DFT results

compound	symmetry	functional	electronic heat capacity coefficient γ [mJ/(mol K²)]
V3PtN	Pm-3m	PBEsol+DMFT	16.715
VGe	P213	PBEsol+DMFT	3.298